Simulation summary

## RbAsS3 (space group No. 4)
r2SCAN+rVV10 results
nearest-neighbour spacing d(S–S): 2.04 Å
first-neighbor distance r(As–S): 2.13 Å
first-neighbor distance r(Rb–S): 3.39 Å

## C8H4N4O2Pb (space group No. 20)
r2SCAN+rVV10 shifted to the HSE06 gap results
long-wavelength index of refraction: 1.88
ε_inf: 3.53
n(589 nm): 1.94
optical birefringence (λ → ∞): 0.299
optical anisotropy Δn (589 nm): 0.347
Abbe value: 21

## 2H delafossite AgAlO2, +2% uniaxial strain along [0001]
PBEsol+D3(BJ) results
lowest ω_opt(Γ) (< 0 if imaginary): 56.73 1/cm
average ε∞: 6.147
polarization-averaged long-wavelength refractive index: 2.479
extraordinary minus ordinary refractive index: -0.127

## Y4Ge2N (space group No. 139)
DFT (r2SCAN) results
surface energy for the energetically favored orientation and termination: 0.87 J/m2
work function Φ for the most stable facet and termination: 2.69 eV

## YbAuIn (10-10) surface (space group No. 189), terminated by half a layer of YbAuIn, with In beneath
DFT (r2SCAN) results
isotropic part of the surface stress tensor (positive for tension): 0.6 N/m

## Ti3Ir2Pd (space group No. 123)
DFT (r2SCAN) results
shear modulus of elasticity: 76.8 GPa
elastic modulus: 205 GPa
ν: 0.33
density ρ: 11.6 g/cm3
bulk modulus: 206 GPa
universal anisotropic index: 0.43

## Cs2MnAlTe4 (space group No. 70)
r2SCAN+rVV10 results
Curie-Weiss temperature θCW: 7.9 K

## W4ZrTiMo2S16 (space group No. 38)
OFR2 results
density of states N(E) averaged over approximately EF ± 0.4 eV: 0.273 states/eV per atom

## CSe (space group Pnma), at 1 GPa
HSE06+BSE results
binding energy of the lowest zero-momentum exciton: 1.268 eV
optical gap (lowest bright exciton): 2.618 eV

## La6As2Se3S (space group No. 12)
r2SCAN+rVV10 results
interband ε2 at 0.5 eV: 28
interband ε2 at 0.75 eV: 5.8
interband ε2 at 1 eV: 2.1
interband ε2 at 1.25 eV: 1.3
interband ε2 at 1.5 eV: 0.95
interband ε2 at 2 eV: 1.4

## CaLaPt2Zn2 (space group No. 164)
DFT (r2SCAN) results
volume-normalized absorption cross section of a small nanosphere in water (400–700 nm): 22 μm²/μm³
volume-normalized absorption cross section of a small nanosphere in water (700–1350 nm): 6.1 μm²/μm³

## Ba6Ag5Sn (space group No. 71)
DFT (r2SCAN) results
elastic constant C11: 41.5 GPa
elastic constant C12: 17.5 GPa
elastic constant C13: 15.2 GPa
elastic constant C22: 42.4 GPa
elastic constant C23: 16.3 GPa
elastic constant C33: 44.0 GPa

## LaGaTe2 (space group P21/m), F on Te's site, site 2e at 0.7 0.25 0.42
r2SCAN+rVV10 with HSE06 band edges results
remark: further charges may be stable
ZPL (h⁺ capture at q = -1): 1.06 eV
dFC (hole capture, initial charge state -1): 0.20 eV
mean energy of the phonons coupled to hole capture by a centre of charge -1: 17 meV
Huang–Rhys factor S (lower bound, hole capture, q = -1): 11.8
classical barrier height Eb for nonradiative h⁺ capture at q = -1: 0.91 eV
PL peak position for radiative hole capture by the -1 charge state: 0.85 eV

## AgBiS2 (space group No. 166)
DFT (r2SCAN) results
density ρ: 7.11 g/cm3
signed distance to the hull of all other phases (positive above): 10 meV atom⁻¹
cohesive energy (E_coh): 3.08 eV atom⁻¹
measured: AgBiS2 (matildite, P-3m1): density = 6.9 g/cm³

## Rb2F3 (space group No. 36)
r2SCAN shifted to the HSE06 gap results
long-wavelength index of refraction: 1.66
ε_inf: 2.74
n(589 nm): 1.97
optical birefringence (λ → ∞): 0.595
optical anisotropy Δn (589 nm): 1.291
direct absorption onset at α = 1 μm⁻¹: 2.44 eV

## CuFeAlSe4 (space group P4122)
DFT (r2SCAN) results
atomic volume: 19.7 A^3/atom